Simulation summary

K2NiF4-type MoSr<sub>2</sub>O<sub>4</sub> (compare: elements) was studied in PBEsol, where its PBEsol equilibrium volume equals 13.75 A^3/atom, its energy of formation ΔE<sub>f</sub> (GGA-PBEsol) equals -2.585 eV per atom and its largest atomic magnetic moment calculated with the PBEsol functional equals 0.00 Bohr magnetons.
Al<sub>20</sub>GaV<sub>2</sub> (space group Fd-3m) (compare: mixture) was studied in PBEsol, where its PBEsol equilibrium volume equals 16.20 A^3/atom and its energy of formation ΔE<sub>f</sub> (GGA-PBEsol) equals -0.087 eV per atom.